FeCoGe4 (space group I4/mcm, #140); DFT-r2SCAN; energy above hull 201 meV/atom; cohesive energy 4.03 eV/atom; states at Fermi level 0.37 per eV per atom; unenhanced Sommerfeld coefficient 5.22 mJ/(mol K²); density 7.81 g/cm³
YUPu2N4 (space group P2/m, #10); DFT-r2SCAN; energy above hull 0.0 meV/atom; cohesive energy 6.09 eV/atom; states at Fermi level 0.40 per eV per atom; unenhanced Sommerfeld coefficient 7.60 mJ/(mol K²); density 12.04 g/cm³; formation energy with spin-orbit coupling -1.707 eV/atom
Mg4RhAgAu2 (space group R-3m, #166); DFT-r2SCAN; energy above hull 20 meV/atom; cohesive energy 3.24 eV/atom; states at Fermi level 0.33 per eV per atom; unenhanced Sommerfeld coefficient 6.32 mJ/(mol K²); density 8.70 g/cm³; formation energy with spin-orbit coupling -0.500 eV/atom
RhGa3 (space group P4_2/mnm, #136); DFT-r2SCAN; energy above hull 16 meV/atom; cohesive energy 3.92 eV/atom; states at Fermi level 0.16 per eV per atom; unenhanced Sommerfeld coefficient 1.48 mJ/(mol K²); density 7.50 g/cm³
CaAlSn2 (space group I4/mmm, #139); DFT-r2SCAN; energy above hull 103 meV/atom; cohesive energy 3.36 eV/atom; states at Fermi level 0.30 per eV per atom; unenhanced Sommerfeld coefficient 2.88 mJ/(mol K²); density 4.81 g/cm³; formation energy with spin-orbit coupling -0.310 eV/atom
YBi2Cu2O4S2 (space group I4/mmm, #139); r²SCAN+rVV10; energy above hull 0.0 meV/atom; cohesive energy 4.80 eV/atom; states at Fermi level 0.25 per eV per atom; unenhanced Sommerfeld coefficient 6.6 mJ/(mol K²); density 7.32 g/cm³; formation energy with spin-orbit coupling -1.523 eV/atom
Ti6Zn5Ga (space group Cmmm, #65); DFT-r2SCAN; energy above hull 51 meV/atom; cohesive energy 3.46 eV/atom; states at Fermi level 0.62 per eV per atom; unenhanced Sommerfeld coefficient 17.4 mJ/(mol K²); density 6.20 g/cm³
MgNiZn2 (space group I4/mmm, #139); DFT-r2SCAN; energy above hull 89 meV/atom; cohesive energy 2.49 eV/atom; states at Fermi level 0.25 per eV per atom; unenhanced Sommerfeld coefficient 2.32 mJ/(mol K²); density 6.53 g/cm³
Sr3Rh2Zn3 (space group Pnma, #62); DFT-r2SCAN; energy above hull 22 meV/atom; cohesive energy 2.96 eV/atom; states at Fermi level 0.51 per eV per atom; unenhanced Sommerfeld coefficient 9.68 mJ/(mol K²); density 5.78 g/cm³
Ca2Rh3CuSn4 (space group P-4m2, #115); DFT-r2SCAN; energy above hull 73 meV/atom; cohesive energy 4.28 eV/atom; states at Fermi level 0.54 per eV per atom; unenhanced Sommerfeld coefficient 12.8 mJ/(mol K²); density 7.19 g/cm³; formation energy with spin-orbit coupling -0.537 eV/atom
Ba2PdIn3 (space group Cm, #8); DFT-r2SCAN; energy above hull 37 meV/atom; cohesive energy 3.20 eV/atom; states at Fermi level 0.28 per eV per atom; unenhanced Sommerfeld coefficient 4.02 mJ/(mol K²); density 6.47 g/cm³
Ni7SnSb2 (space group I4/mmm); DFT-r2SCAN; energy above hull 82 meV/atom; cohesive energy 4.17 eV/atom; states at Fermi level 0.31 per eV per atom; unenhanced Sommerfeld coefficient 7.4 mJ/(mol K²); density 8.92 g/cm³; formation energy with spin-orbit coupling -0.071 eV/atom
Sr2GaAsN (space group P2_1/m, #11); DFT-r2SCAN; energy above hull 115 meV/atom; cohesive energy 3.73 eV/atom; states at Fermi level 0.25 per eV per atom; unenhanced Sommerfeld coefficient 2.95 mJ/(mol K²); density 4.78 g/cm³
Ba2Pd6GeAs (space group R-3m, #166); DFT-r2SCAN; energy above hull 27 meV/atom; cohesive energy 4.24 eV/atom; states at Fermi level 0.43 per eV per atom; unenhanced Sommerfeld coefficient 10.0 mJ/(mol K²); density 8.09 g/cm³
Rh3Ga16 (space group Ccce, #68); DFT-r2SCAN; energy above hull 1 meV/atom; cohesive energy 3.55 eV/atom; states at Fermi level 0.21 per eV per atom; unenhanced Sommerfeld coefficient 9.3 mJ/(mol K²); density 7.46 g/cm³
Zr6CoGa2 (space group P-62m, #189); DFT-r2SCAN; energy above hull 11 meV/atom; cohesive energy 5.36 eV/atom; states at Fermi level 0.95 per eV per atom; unenhanced Sommerfeld coefficient 20.16 mJ/(mol K²); density 6.94 g/cm³
Pd6Cu5Ag (space group Cmmm, #65); DFT-r2SCAN; energy above hull 34 meV/atom; cohesive energy 3.99 eV/atom; states at Fermi level 0.44 per eV per atom; unenhanced Sommerfeld coefficient 12.4 mJ/(mol K²); density 10.71 g/cm³
EuCuW2O8 (space group P-1, #2); r²SCAN+U; energy above hull 0.0 meV/atom; states at Fermi level 0.63 per eV per atom; unenhanced Sommerfeld coefficient 17.9 mJ/(mol K²); density 7.43 g/cm³; states at Fermi level with spin-orbit coupling 0.64 per eV per atom
LiPdAl2 (space group Fm-3m, #225); DFT-r2SCAN; energy above hull 0.0 meV/atom; cohesive energy 3.87 eV/atom; states at Fermi level 0.22 per eV per atom; unenhanced Sommerfeld coefficient 2.04 mJ/(mol K²); density 4.99 g/cm³
Cu4AgAu5 (space group P4/mmm, #123); DFT-r2SCAN; energy above hull 0.0 meV/atom; cohesive energy 3.62 eV/atom; states at Fermi level 0.28 per eV per atom; unenhanced Sommerfeld coefficient 6.7 mJ/(mol K²); density 14.82 g/cm³; formation energy with spin-orbit coupling -0.071 eV/atom
double perovskite Ca2CrReO6; r²SCAN+U; energy above hull 1 meV/atom; states at Fermi level 0.13 per eV per atom; unenhanced Sommerfeld coefficient 3.1 mJ/(mol K²); density 6.13 g/cm³; formation energy with spin-orbit coupling -2.642 eV/atom
Ti2WFe5B2 (space group P4/mbm, #127); DFT-r2SCAN; energy above hull 161 meV/atom; cohesive energy 5.54 eV/atom; states at Fermi level 0.08 per eV per atom; unenhanced Sommerfeld coefficient 1.8 mJ/(mol K²); density 8.99 g/cm³; formation energy with spin-orbit coupling -0.238 eV/atom
Ba9Al4 (space group I4/m, #87); DFT-r2SCAN; energy above hull 51 meV/atom; cohesive energy 2.63 eV/atom; states at Fermi level 1.22 per eV per atom; unenhanced Sommerfeld coefficient 37.6 mJ/(mol K²); density 3.91 g/cm³
YbAlB4 (space group Pbam, #55); DFT-r2SCAN; energy above hull 0.0 meV/atom; cohesive energy 5.57 eV/atom; states at Fermi level 0.31 per eV per atom; unenhanced Sommerfeld coefficient 4.32 mJ/(mol K²); density 6.80 g/cm³; formation energy with spin-orbit coupling -0.520 eV/atom; vs observed: Sommerfeld coefficient = 130.2 mJ/(mol K²) (α, approximate, low-temperature Fermi liquid state)